DFT results

r2SCAN gives junitoite (CaZn₂Si₂O₇·H₂O) (at 300 K) an isochoric heat capacity of 2.40 MJ/(m³ K).